formula, symmetry, theory, VB1–VB2 splitting [eV]
double perovskite YBa₂SbO₆, Fm3̄m, r2SCAN, 0.00
Pb₃Se₂I₂, C2/m, r²SCAN+rVV10, 0.59
Na4B2O5, C2/c, r2SCAN, 0.00
Hf2NiPdSn2, Pm, r2SCAN, 0.01